Compound, Space group, Theory, Electronic permittivity in r2SCAN
strontium copper scandium sulfide SrCuScS3, Cmcm, "r²SCAN, on the structure from HSE06", 6.80